Ag3PSe4 (Pmn2_1) / r²SCAN+rVV10 / unit-cell volume (Z = 2): 380.0 Å³
zincblende vanadium(III) nitride / PBE / unit-cell volume: 88.42 Å³ / number of atoms in the cell: 8
NiCo3TaTi (R3m) / PET-OMat-S (machine-learned potential) / unit cell volume (hexagonal axes): 224.6 Å³ / number of formula units Z: 3
Na2Ti2Sb2O (I4/mmm) / RPBE / unit cell volume: 300.9 Å³ / number of atoms in the cell: 14 / volume per atom: 21.49 Å³